Computed values

| Compound | Space group | Method | Basal-plane hole mobility at 300 K [cm² V⁻¹ s⁻¹] | Hole mobility parallel to c at T = 300 K [cm² V⁻¹ s⁻¹] | Mean in-plane hole mobility at 300 K (plane of strain) [cm² V⁻¹ s⁻¹] | Hole drift mobility perpendicular to the plane of strain (T = 300 K) [cm² V⁻¹ s⁻¹] |
|---|---|---|---|---|---|---|
| InAlPAs | P3m1 | PBEsol on HSE06 bands+SOC | 228.8 | 105.3 | 228.8 | 105.3 |